MS0 gives GaAlInBP4 in Pm, monoclinic an energy of mixing from GaAl2BP4 and GaIn2BP4 in the Amm2 structure of 15.30 meV/atom.